Within r2SCAN and r2SCAN+rVV10, the strontium zinc bismuth nitride Sr₂ZnBiN (P2₁/m, #11) is found to have a highest LO frequency of the IR-active modes of 656 cm-1.
the hafnium zirconium carbide HfZr₂C₃ (C2/m, #12) was studied in r²SCAN, where its DOS at the Fermi level equals 0.13 per eV per atom.
Within DD-RSH-CAM, C incorporated on the O sublattice (C_O) in bismuth oxide Bi₂O₃ (P2₁/c, #14) (Wyckoff position 4e at (0.22, 0.05, 0.34)) (remark: further charges may be stable) is found to have a charge-state transition level (4+/2-) referenced to the VBM of 2.76 eV and a charge-state transition level (4+/2-) under the CBM of 1.13 eV.
Within r2SCAN + SOC, holes in RhSiTe (P2₁/c, #14) (remark: The undoped crystal's own electrons and holes change the coefficient by 10 μV/K or more up to 10¹⁸ per cm³ at 600 K and up to 10¹⁹ at 900 K, and the second set's often at heavier doping and lower temperature too. Those values hang on the gap, and on giving electrons and holes the same relaxation time. r2SCAN usually makes a gap too narrow. HSE06 gives these bands a gap of 0.95 eV) is found to have a maximum S²σ/τ at room temperature of 24 ×10¹⁰ W/(m K² s), a maximum S²σ/τ at 600 K of 63 ×10¹⁰ W/(m K² s) and a maximum S²σ/τ at 900 K of 90 ×10¹⁰ W/(m K² s).